## Co2Ni3Pt3 (space group Pmmm, no. 47)
r2SCAN with spin–orbit coupling results
total spin magnetisation (μ₀M_spin): 0.91 T

## Sr2GeO4 (space group Pna21), Bi on Ge's site
r2SCAN, against HSE06's band edges results
acceptor level above the VBM: 2.89 eV
depth of the defect's deepest level from the nearer band edge: 2.58 eV

## CoCuZnGa (space group P4mm, no. 99)
r2SCAN results
principal component of the electric field gradient at the cobalt site: -1.85 ×10²¹ V/m²
Co-site field-gradient asymmetry parameter: 0.01
absolute value of the nuclear quadrupole coupling constant of cobalt: 18.8 MHz
highest-frequency Co NQR line: 4.03 MHz
principal component of the electric field gradient at the copper site: -2.44 ×10²¹ V/m²
Cu-site field-gradient asymmetry parameter: 0.38

## KAlF4 (space group P21/m)
r2SCAN results
computed smallest direct gap: 8.02 eV

## La2GeO4(CO3) (space group P-1, no. 2)
r2SCAN results
vibrational Helmholtz energy A_vib at 50 K: 80 meV/atom
vibrational Helmholtz energy A_vib at 100 K: 78 meV/atom
vibrational Helmholtz energy A_vib at 200 K: 68 meV/atom
vibrational Helmholtz energy A_vib at 298 K: 51 meV/atom
vibrational Helmholtz energy A_vib at 600 K: -36 meV/atom
vibrational Helmholtz energy A_vib at 1000 K: -205 meV/atom

## SrCaSe4 (space group P4/nbm, no. 125), cell parameters taken from SrCaTe4
evGW0@PBEsol results
reflectance at 589 nm: 16.09 %
RI at 589 nm: 2.340
extinction coefficient κ (λ = 589 nm): 0.000
RI at 193 nm: 2.034
extinction coefficient κ (λ = 193 nm): 1.359

## ZnN6 (space group C2, no. 5)
HSE06 results
wavenumber of the lowest-lying optical phonon at the Brillouin zone centre (negative if imaginary): 50.49 cm-1

## Sc2GeSe4 (space group Fd-3m, no. 227), Eu-on-Sc substitution, in the growth environment that most promotes this defect
r2SCAN+rVV10 with HSE06 band edges results
ΔH_f (E_F = E_VBM + E_g/2): 0.09 eV

## Ba3LaInSe6 (space group R-3c)
r2SCAN+rVV10 results
root mean square atomic displacement (Se, ∥ c, 298 K): 0.098 Å
square root of the mean-square displacement (MSD) of Se along an axis normal to c at 298 K: 0.106 Å

## Sc4Ir2Ag (space group R-3m, no. 166)
r2SCAN results
principal component of the electric field gradient at the silver site: -0.44 ×10²¹ V/m²
Ag-site field-gradient asymmetry parameter: 0.00

## Cs3Sn2I2Br5 (space group I4/mmm, no. 139)
r2SCAN+rVV10 results
atomic volume: 42.0 Å³/atom

## YMnFeSi2 (space group I-4m2)
r2SCAN results
E_f: -0.61 eV/atom